At the PBEsol level, ZnNiRhV in P4mm shows a density of states within about 0.2 eV of the Fermi level of 0.899 states/eV per atom, a mean Fermi velocity of 3.028 10⁵ m/s, a shear modulus (Hill average) of 77.66 GPa, a Young's modulus (Hill average) of 206.7 GPa, an elastic constant C11 of 309.8 GPa and an elastic constant C12 of 125.8 GPa.